Calculated properties

We ran rev-vdW-DF2 on InB3N4 in Pmm2 and found that its unit cell volume (Z = 1) is 91.27 Å³.

When GaPt6U in Cmmm is calculated with r2SCAN, the unit cell volume (16 atoms) is 263.5 Å³.

When HfMoSi in Pnma is calculated with SevenNet-l3i5 (machine-learned potential), the unit cell volume is 199.9 Å³, the number of formula units Z is 4 and the volume per atom is 16.66 Å³.

We ran PBEsol+D3 on CsKS3 in Cmc21 and found that its unit cell volume (Z = 4) is 558.5 Å³.

We ran r2SCAN on TiCdO3 in Pnma and found that its unit cell volume is 221.2 Å³ and its number of atoms in the cell is 20.

We ran r2SCAN on ordered Cd0.25Zn0.75S in P-4m2 and found that its unit cell volume is 167.4 Å³, its number of atoms in the cell is 8 and its volume per atom is 20.93 Å³.

We ran rMS-RPBEl on RuNbSi in P4/nmm and found that its unit cell volume (6 atoms) is 91.11 Å³.

When ordered CdSe0.5Te0.5 in R3m is calculated with SCAN, the unit cell volume (hexagonal axes, 12 atoms) is 377.3 Å³.